* LiMn11Ge11O32(SO4) [P1]: HSE06 (remark: the magnetic order is undecided) net spin moment 0.40 μB/atom
* PbNb₂F₁₁ [Ibam, No. 72]: r²SCAN saturation magnetic polarisation Js 0.053 T, spin polarisation at the Fermi level 100 %
* BaLaIrO₆ [P312, No. 149]: r²SCAN net spin moment 0.22 μB/atom
* NaAsTeO₅ [P1̄, No. 2]: HSE06 calculated electronic band gap 4.64 eV
* La2Rh2Sn3 [C2/m]: r²SCAN 5d-projected local density of states at the Fermi level per eV per lanthanum atom 0.84, 4f-projected local density of states at the Fermi level per eV per lanthanum atom 0.080, 4d-projected local density of states at the Fermi level per eV per rhodium atom 0.43, 5s-projected local density of states at the Fermi level per eV per tin atom 0.048, 5p-projected local density of states at the Fermi level per eV per tin atom 0.39
* LiYb₂InGe₂ [Pnma, No. 62]: HSE06 calculated electronic band gap 0.00 eV
* Hf₃FeRu₄ [P4/mmm, No. 123]: r²SCAN d ln M/d ln V 0.41, inverse volume compressibility 210 GPa
* Na₂BiPuO₆ [R3, No. 146]: r²SCAN n-type DOS effective mass 8.7 m_0, effective density of states in the conduction band at 300 K 6.5e+20 cm^-3, spacing of the two lowest conduction bands in the spin channel of the CBM 0.01 eV, hole eff. mass 1.3 m_0, m*_DOS,h 1.5 m_0, effective density of states in the valence band at 300 K 4.8e+19 cm^-3
* CaIn₂Te₄ [Cccm, No. 66]: TASK hole conductivity effective mass (directional harmonic mean) 0.491 m_0
* VSF₃ [P2₁/c, No. 14]: r²SCAN+U r.m.s. amplitude of vibration of fluorine parallel to the a axis at 298 K 0.141 angstrom, r.m.s. amplitude of vibration of fluorine parallel to the b axis at 298 K 0.140 angstrom, r.m.s. amplitude of thermal vibration of F along the c-axis at T = 298 K 0.140 angstrom
* SbXe₂F₉ [Cc, No. 9]: r²SCAN+rVV10 number of electrons in occupied 5s states per Sb atom 0.6, barycentre of the filled part of the Sb 5s band referenced to the valence band edge Ev -7.06 eV, number of electrons in occupied 5p states per Sb atom 0.8, barycentre of the filled part of the Sb 5p band referenced to the valence band edge Ev -3.92 eV, number of electrons in occupied 5p states per Xe atom 4.6, barycentre of the filled part of the Xe 5p band referenced to the valence band edge Ev -1.84 eV
* La₂FeGeO₆ [P1̄, No. 2]: r²SCAN+U convex hull distance ΔE_hull 8 meV atom⁻¹, ρ_calc 6.89 g/cm^3
* Mo(110) on MgO(110) (rock salt structure): r²SCAN+rVV10 (remark: this method failed a lab check: a work of adhesion's change between two substrates) ideal work of separation 2.07 J/m^2, effective work of adhesion min(W_sep, 2γ_metal) 2.07 J/m^2, wetting angle 113 deg
* Dy2Fe14Al3 [R-3m]: r²SCAN ρ_calc 7.37 g/cm^3, decomposition energy ΔEd (compound minus competing phases) 86 meV atom⁻¹, density of states at the Fermi energy 0.85 per eV per atom
* SrCaOTe [P4/nmm, No. 129]: r²SCAN Pugh ratio (K/G) 2.35, compressional wave velocity 4.23 km s⁻¹, shear sound velocity 2.21 km s⁻¹, average sound velocity 2.47 km s⁻¹, TD 251 K, glass limit of κ_lat 0.56 W/mK
* La₆Zn₄O₁₃ [Cm, No. 8]: r²SCAN+U G-modulus 40 GPa, Young's modulus 106 GPa
* KTlSeO₃ [P3̄m1, No. 164]: r²SCAN convex hull distance ΔE_hull 6 meV atom⁻¹, energy of cohesion 3.58 eV/atom, ρ_calc 5.25 g/cm^3, ΔHf (incl. SOC) -1.222 eV/atom
* CaCoCH [P4/nmm, No. 129]: r²SCAN atomic volume 11.3 Å^3/atom
* MnS2 [R-3m]: r²SCAN+rVV10 shifted to the HSE06 gap ordinary refractive index at 589 nm 4.98, n (E ∥ c, λ = 589 nm) 3.96; vs experiment: MnS2 (hauerite, Pa-3): refractive index = 2.69 (at 671 nm)
* non-crystalline H₄₃N₁₇O₁₀Si₃₀ (2.040 g/cm3): r²SCAN+rVV10 (remark: a learned potential made the glass) Cahill-Pohl minimum thermal conductivity at 300 K 1.2 W/mK, high-T Cahill-Watson-Pohl minimum thermal conductivity 1.5 W/mK, longitudinal acoustic (LA) sound velocity vLA 5.91 km s⁻¹, transverse acoustic velocity 3.29 km s⁻¹
* Ba₇Au₂In₂ [Cmmm, No. 65]: r²SCAN N(EF) with SOC 1.01 per eV per atom
* Er2Cu2O5 [Pna21]: r²SCAN and HSE06 highest LO frequency of the IR-active modes 647 1/cm
* β-SiC, H-vacancy pair (Hᵢ–Vac_Si): HSE06 (remark: v_Si–H_i can rearrange into a lower defect; shallow levels aren't counted) lowest stable charge state -1 e
* Eu2MgNpO6 [P-1]: r²SCAN N(EF) with SOC 0.95 per eV per atom